Computed values

Formula & Method & Remark & Hole barrier from the lower sheet into the upper [eV] \\
\hline
2D heterostructure MgCl2/ZrNI & r²SCAN+rVV10 with HSE06 band edges & this method failed a lab check: barrier for holes & 3.86 \\
2D heterostructure Mo0.75W0.25S2/HfS2 & r²SCAN+rVV10 with HSE06 band edges & this method failed a lab check: barrier for holes & -0.701 \\
2D heterostructure PdS2/PtSeTe & r²SCAN+rVV10 with HSE06 band edges & this method failed a lab check: barrier for holes & 1.319 \\